Cr23C6-type Fe23B6 (#225) was studied in r2SCAN, where its net magnetic moment equals 57.20 μB per formula unit.